Computed values

- Mo3N2 [R-3m]: r2SCAN spectral position of the reflectivity minimum 470 nm, minimum reflectance of the dip 46 %
- Y3MgRhIr2Sn2 [Amm2]: r2SCAN spectral position of the reflectivity minimum 600 nm, minimum reflectance of the dip 46 %
- Ir3Te4S2 [C2/m]: r2SCAN spectral position of the reflectivity minimum 720 nm, minimum reflectance of the dip 43 %
- ThCu4Si3 [P4/mmm]: r2SCAN spectral position of the reflectivity minimum 740 nm, minimum reflectance of the dip 44 %
- SrPd2Sn2 [I4/mmm]: r2SCAN spectral position of the reflectivity minimum 470 nm, minimum reflectance of the dip 34 %
- Sr2CoZnN [P4/mmm]: r2SCAN spectral position of the reflectivity minimum 550 nm, minimum reflectance of the dip 38 %
- CuSbTeO6 [P-31c]: r2SCAN+U spectral position of the reflectivity minimum 490 nm, minimum reflectance of the dip 9 %
- Ti3InN [Pm-3m]: r2SCAN spectral position of the reflectivity minimum 720 nm, minimum reflectance of the dip 44 %
- Sr3Pd4As4 [Immm]: r2SCAN spectral position of the reflectivity minimum 420 nm, minimum reflectance of the dip 28 %
- Hf3ZrBN3 [Pm-3m]: r2SCAN spectral position of the reflectivity minimum 700 nm, minimum reflectance of the dip 49 %
- ScIrZn [Cmcm]: r2SCAN spectral position of the reflectivity minimum 440 nm, minimum reflectance of the dip 39 %
- ZrCoZnIn [F-43m]: r2SCAN spectral position of the reflectivity minimum 570 nm, minimum reflectance of the dip 47 %